When S4VY (I4_1/amd, No. 141) is calculated with PET-OMAD-S (machine-learned potential), the lowest zone-center optical phonon frequency (negative if imaginary) is -31.92 cm⁻¹.

We ran LDA on 3R-CuInO2 (strained +1.2% in shear between [11-20] and [1-100]) and found that its lowest zone-center optical phonon frequency (negative if imaginary) is 124.0 cm⁻¹.

When CaF4Hg (P4/mmm, No. 123) is calculated with BLYP, the lowest zone-center optical phonon frequency (negative if imaginary) is 119.2 cm⁻¹.

We ran PET-MAD-S 1.6 (machine-learned potential) on B19 TiPd (Pmma) (+2.4% biaxial strain in the (100) plane, other dimensions held) and found that its lowest zone-center optical phonon frequency (negative if imaginary) is 72.24 cm⁻¹.

When BaCuP (P-6m2, No. 187) is calculated with LDA, the lowest zone-center optical phonon frequency (negative if imaginary) is 114.1 cm⁻¹.

We ran MACE-MPA-0 (machine-learned potential) on Br6InRbSn (P312, No. 149) and found that its lowest zone-center optical phonon frequency (negative if imaginary) is 10.69 cm⁻¹.

When ordered LaRuSi0.75Ge0.25 (I4mm, No. 107) is calculated with HSE06, the lowest zone-center optical phonon frequency (negative if imaginary) is 89.59 cm⁻¹.

We ran PBEsol on FrPtH (Cmcm) and found that its lowest zone-center optical phonon frequency (negative if imaginary) is 19.19 cm⁻¹.

We ran AM05 on HfZr2 (P6/mmm, No. 191) (ε_biax = -0.5% in the (0001) plane) and found that its lowest zone-center optical phonon frequency (negative if imaginary) is 88.81 cm⁻¹.

We ran PET-OMat-S (machine-learned potential) on B4N3P (Pm, No. 6) and found that its lowest zone-center optical phonon frequency (negative if imaginary) is 270.6 cm⁻¹.

When Al2CuNi3Ti2 (P-4m2, No. 115) is calculated with HSE06, the lowest zone-center optical phonon frequency (negative if imaginary) is 85.82 cm⁻¹.

We ran PET-OMat-S+D3(BJ) (machine-learned potential) on ordered AlP0.75Sb0.25 (Amm2, No. 38) and found that its lowest zone-center optical phonon frequency (negative if imaginary) is 45.18 cm⁻¹.

When AgHg2InSe4 (I-42m, No. 121) (ε_biax = -2% in the (001) plane) is calculated with rev-vdW-DF2, the lowest zone-center optical phonon frequency (negative if imaginary) is 11.91 cm⁻¹.

We ran PET-OMat-S (machine-learned potential) on ordered Sc0.5In0.25Al0.25N (Cm, No. 8) and found that its lowest zone-center optical phonon frequency (negative if imaginary) is 145.0 cm⁻¹.

When Cd2S3Zn (P6_3mc, No. 186) is calculated with PET-OMat-S (machine-learned potential), the lowest zone-center optical phonon frequency (negative if imaginary) is 28.95 cm⁻¹.

When Ta4WMoAg2 (Amm2) is calculated with PBEsol, the lowest zone-center optical phonon frequency (negative if imaginary) is 69.50 cm⁻¹, the e-ph coupling constant is 0.654 and the electronic MFP λe (T = 300 K) is 3.062 nm.

When ordered Be2Zr0.5Ti0.5 (Immm, No. 71) is calculated with PET-MAD-S 1.6 (machine-learned potential), the lowest zone-center optical phonon frequency (negative if imaginary) is -33.67 cm⁻¹.

We ran PBEsol on Al4Co5Ti (P4/mmm, No. 123) and found that its lowest zone-center optical phonon frequency (negative if imaginary) is 102.7 cm⁻¹.

When Al4N3Sb (P2_1, No. 4) is calculated with PET-OMAD-S+D3(BJ) (machine-learned potential), the lowest zone-center optical phonon frequency (negative if imaginary) is 111.8 cm⁻¹.

We ran PBEsol on Mo2V2W (R-3m, No. 166) and found that its lowest zone-center optical phonon frequency (negative if imaginary) is 180.1 cm⁻¹, its ρph(300 K) in the ab plane is 6.099 μΩ·cm, its ρph(300 K) along c is 6.809 μΩ·cm, its e-ph coupling constant is 0.247 and its electronic MFP λe (T = 300 K) is 13.55 nm.

When ordered Hf0.25Zr0.25Ti0.5S2 (P3m1, No. 156) (under uniaxial strain of -1% in the [11-20] direction) is calculated with r2SCAN+D3(BJ), the lowest zone-center optical phonon frequency (negative if imaginary) is 20.72 cm⁻¹.

We ran MACE-MPA-0 (machine-learned potential) on P2Ru2Y (I4/mmm, No. 139) and found that its lowest zone-center optical phonon frequency (negative if imaginary) is 110.8 cm⁻¹.

We ran PBEsol on wurtzite TeZn (+1.5% [11-20] uniaxial strain, lateral dimensions fixed) and found that its lowest zone-center optical phonon frequency (negative if imaginary) is 42.91 cm⁻¹.

We ran r2SCAN on Al6Pt4RhRu (I4/mmm, No. 139) and found that its lowest zone-center optical phonon frequency (negative if imaginary) is 55.34 cm⁻¹.